{"formula": "CdHfN2", "sg": "I41/amd", "xc": "DFT (PBEsol)", "C33 [GPa]": 200.6, "C44 [GPa]": 101.8, "νH": 0.292, "longitudinal acoustic velocity (polycrystalline average) [km s⁻¹]": 5.448, "polycrystalline transverse sound velocity [km s⁻¹]": 2.954, "Debye temperature from elastic constants [K]": 422.8}
{"formula": "InO2H", "sg": "Pnnm", "xc": "r2SCAN meta-GGA", "In 5s orbital occupancy per atom": 0.6, "centre of gravity of the occupied In 5s states with respect to the top of the valence band [eV]": -4.49, "In 5p orbital occupancy per atom": 0.7, "centre of gravity of the occupied In 5p states with respect to the top of the valence band [eV]": -2.75, "O 2p orbital occupancy per atom": 4.9, "centre of gravity of the occupied O 2p states with respect to the top of the valence band [eV]": -2.08}
{"formula": "Zr4ZnAlN2", "sg": "P-6m2", "xc": "r2SCAN meta-GGA", "real part of the relative permittivity at 633 nm": 2.3, "absorptive part ε2 of the complex permittivity for 633 nm light": 17}
{"formula": "Li8AuCd3", "sg": "Cm", "xc": "r2SCAN meta-GGA", "mean Li Bader volume [Å³]": 4.0, "mean Au Bader volume [Å³]": 45.3, "mean Cd Bader volume [Å³]": 44.0}
{"formula": "AgAlO2", "sg": "Pna21", "case": "Ta substituting for Al, 1 in 8", "xc": "r2SCAN meta-GGA", "unit cell dimension a [Å]": 5.393, "b [Å]": 6.862, "length of lattice vector c [Å]": 5.722, "⟨dNN⟩ (dopant site, 4-fold coordination) [Å]": 1.892, "lattice volume change on a per-atom basis [%]": 3.955}
{"formula": "K2CoSi4O10", "sg": "P-1", "xc": "r2SCAN+U", "EFG Vzz (Co) [×10²¹ V/m²]": -5.88, "EFG asymmetry parameter η at the Co site": 0.87, "magnitude of e²qQ/h at the Co site [MHz]": 59.7, "highest-frequency Co NQR line [MHz]": 11.8}
{"formula": "BeGaNS", "sg": "P3m1", "case": "temperature: 300, grain: 20, mass of: N, mass: 31.0", "xc": "Boltzmann equation in r2SCAN, with N's mass set to 31", "share of κ_lat due to interband phonon tunnelling at room temperature (r2SCAN, Boltzmann equation, mass substitution on one element) [%]": 0.48, "r2SCAN BTE 4ph share of heat-carrying phonon scattering at room temperature with mass substitution on one element [%]": 2.8, "phonon mean free path at 50% cumulative lattice thermal conductivity at room temperature (BTE, r2SCAN, one element's mass changed) [nm]": 101.7, "lattice thermal conductivity along the a axis at room temperature from the Boltzmann transport equation in r2SCAN with the atomic mass of one element changed [W/m·K]": 63.55, "b-axis lattice thermal conductivity at room temperature (BTE, r2SCAN) with the atomic mass of one element changed [W/m·K]": 63.55, "phonon thermal conductivity in the c direction at room temperature from the BTE with r2SCAN force constants and one element assigned a different mass [W/m·K]": 21.22}
{"formula": "Nb2CoRu3", "sg": "Cmmm", "xc": "PBEsol+DMFT", "maximum long-time d-shell magnetic moment in the paramagnetic phase [μB]": 0.276, "largest instantaneous d-shell magnetic moment [μB]": 1.710, "quasiparticle mass enhancement": 1.278}
{"formula": "Y4SnPTe2", "sg": "P2/m", "case": "neutral P vacancy, 32-atom simulation cell, with respect to the elemental phases", "xc": "r2SCAN meta-GGA", "defect formation enthalpy ΔHf [eV]": 4.57}
{"formula": "V5Ru", "sg": "Cmmm", "case": "+0.75% (100) biaxial strain", "xc": "DFT (PBEsol)", "volume [Å³/atom]": 13.0}
{"formula": "La6AgIn5(100)", "sg": "Cmmm", "case": "8.2-Å-thick slab", "xc": "vdW-DF", "electronic DOS in a window of about ±0.2 eV centered on the Fermi energy [states/eV per atom]": 1.392}
{"formula": "V2Ru2CoNiPt2", "sg": "Pmmm", "case": "1/1 superlattice", "xc": "r2SCAN meta-GGA", "mean nearest-neighbour (NN) distance of cobalt for a coordination number of 12 [Å]": 2.629}
{"formula": "ZrSnO4", "sg": "C2/c", "xc": "r2SCAN meta-GGA", "lowest optical phonon frequency at Γ (imaginary shown as negative) [1/cm]": 135.4, "mean κ_lat (T = 300 K) [W/m·K]": 6.714, "average lattice thermal conductivity of the isotopically pure crystal at room temperature [W/m·K]": 6.767}
{"formula": "La2ScTaO7", "sg": "Imma", "case": "neutral O vacancy, site 16j at 0.19 0.04 0.62, O-rich", "xc": "r2SCAN meta-GGA", "unrelaxed E_form [eV]": 7.00, "change in net magnetic moment [μB]": 0.0}
{"formula": "Y2MnSnO6", "sg": "R3", "case": "Bi-for-Y substitution (site 2 of 2), 1 of 8 replaced", "xc": "PBEsol+DMFT", "maximum long-time d-shell magnetic moment in the paramagnetic phase [μB]": 4.828, "largest instantaneous d-shell magnetic moment [μB]": 4.845}
{"formula": "Rh3AgZn4", "sg": "P4/mmm", "xc": "r2SCAN meta-GGA", "ΔHf [eV/atom]": -0.37}